First-principles data

Th3Si4 in Immm by r²SCAN => net moment per formula unit 0.00 μB
Al₂Cu₆CoRu₃ in Cm, monoclinic by HSE06 (remark: another spin order may be lower) => net moment per formula unit 4.32 μB